Simulation summary

Within r²SCAN, CoCuTi2 (space group Imm2) is found to have a cell volume V of 108.6 Å³ and a number of atoms in the cell of 8.

orthorhombic FrRbSb$_3$ (space group Fmmm) was studied in r2SCAN+rVV10, where its cell volume V (40 atoms) equals 1820 Å³ and its volume per atom equals 45.51 Å³.

Within r2SCAN+rVV10, trigonal Sc$_2$Hf$_3$N$_4$ (space group P$\bar{3}$m1) is found to have a cell volume V (Z = 1) of 114.1 Å³.

tetragonal SrAuBi$_2$ (space group P4/nmm) was studied in GGA-PBEsol, where its cell volume V equals 222.1 Å³ and its number of formula units Z equals 2.

Within GGA-PBEsol, monoclinic Sn$_3$Ge$_3$N$_8$ (space group Pm) is found to have a cell volume V of 199.5 Å³ and a number of formula units Z of 1.

rhombohedral Y$_2$U$_2$S$_3$ (space group R$\bar{3}$m) was studied in r²SCAN, where its cell volume V (hexagonal axes, 21 atoms) equals 422.1 Å³.

Within rev-vdW-DF2, antifluorite K2PtCl6 is found to have a cell volume V of 922.5 Å³ and a number of atoms in the cell of 36.

Within r2SCAN+rVV10, chalcopyrite GaAlAs2 (space group I-42d) is found to have a cell volume V of 361.9 Å³, a number of atoms in the cell of 16 and a volume per atom of 22.62 Å³.